Computed values

r2SCAN-L gives Pd2BaP4 (space group No. 139) a volume of the conventional unit cell (Z = 2) of 283.0 Å³ and a volume per atom of 20.21 Å³.
HSE06 predicts that AlMgSiN3 (space group No. 9) has a volume of the conventional unit cell (24 atoms) of 252.0 Å³.